DFT results

In3As2Sb in P3m1 by MACE-MPA-0 (machine-learned potential) → cell volume (Z = 1) 191.3 Å³
ScPd5Ge2 in Immm by PET-MAD-S 1.6 (machine-learned potential) → cell volume (Z = 2) 265.1 Å³
BaCuSn in C2/m by GGA-PBEsol → cell volume 340.1 Å³, number of atoms in the cell 12
PbBi2S4 in Pnma by r²SCAN0 (remark: it relaxed far from the starting structure) → cell volume (28 atoms) 723.8 Å³, volume per atom 25.85 Å³